{"formula": "YCo₃B₂", "sg": "P6/mmm", "xc": "DFT (PBE)", "spin moment of Co [μB]": 0.00}